| Compound | Space group | System | Theory | Electronic specific heat coefficient [mJ/(mol K²)] |
|---|---|---|---|---|
| TiV₂Mn | Immm | - | PBEsol+DMFT | 13.384 |
| Ni₄Zn | I4/m | (110) surface plane, 3.9 Å film | PBEsol+DMFT | 115.75 |
| LaRuC2 | Cmcm | - | PBEsol+DMFT | 6.124 |
| RhAl₆Ge₂ | P6̄2m | (101̄0) surface plane, 5.8 Å film | PBEsol+DMFT | 8.676 |
| RuNi₅ | Cmmm | - | PBEsol+DMFT | 32.916 |
| ordered Nb₃Se₀.₇₅S₀.₂₅ | Fm3̄ | - | PBEsol+DMFT | 7.544 |
| TiRhAuSn | F4̄3m | - | PBEsol+DMFT | 8.016 |
| VCrP₈ | C2 | on the lattice of TiCrP8 | PBEsol+DMFT | 13.54 |
| MgNi₂TaO₆ | R3 | - | PBEsol+DMFT | 78.83 |
| TaIrRh | P63/mmc | - | PBEsol+DMFT | 4.926 |
| cobalt distannide (CoSn2) | I4/mcm | - | PBEsol+DMFT | 4.764 |
| Al₃Ni₂ | Immm | -2% biaxial strain in the (100) plane | PBEsol+DMFT | 5.200 |
| SrCo₃Ga₂ | P6/mmm | - | PBEsol+DMFT | 53.244 |
| BaNbP₂ | R3̄m | - | PBEsol+DMFT | 8.616 |
| MoIr | P4/mmm | - | PBEsol+DMFT | 2.554 |
| ordered Ti₂Ga₀.₅Al₀.₅N | P6̄m2 | - | PBEsol+DMFT | 5.044 |
| NbMoWReSe₈ | Pmm2 | +1.5% biaxial strain in the (010) plane, other dimensions held | PBEsol+DMFT | 14.21 |
| LuCoPO | P4/nmm | - | PBEsol+DMFT | 9.660 |
| Co₆PtPd | Cm | - | PBEsol+DMFT | 144.40 |
| BaNiPdP₄ | I4̄m2 | -0.5% uniaxial strain along [100] | PBEsol+DMFT | 5.551 |
| Ta₂VMn₂Co | Cmcm | - | PBEsol+DMFT | 24.702 |
| Fe2Mo | P63/mmc | (10-10) surface, 8.0 Å film | PBEsol+DMFT | 27.864 |
| Mo₂TiC₃ | I4/mmm | - | PBEsol+DMFT | 6.630 |
| Ti₂Co₃Al | P4/mmm | -0.75% biaxial strain in the (001) plane | PBEsol+DMFT | 28.284 |
| Ni3In2Bi | P6/mmm | - | PBEsol+DMFT | 10.548 |
| Sc₆Ir₃RuTl₂ | I4mm | - | PBEsol+DMFT | 9.54 |
| VCo | Pm3̄m | - | PBEsol+DMFT | 25.90 |
| LaMnNP | P4/nmm | - | PBEsol+DMFT | 20.428 |
| TiVGe | P4/nmm | - | PBEsol+DMFT | 5.697 |
| V₄CrMn | P4/mmm | -1.2% biaxial strain in the (100) plane | PBEsol+DMFT | 15.066 |
| Ta4Nb3 | P6/mmm | - | PBEsol+DMFT | 18.046 |
| CrRh₄ | I4/m | -3% biaxial strain in the (001) plane, other dimensions held | PBEsol+DMFT | 26.015 |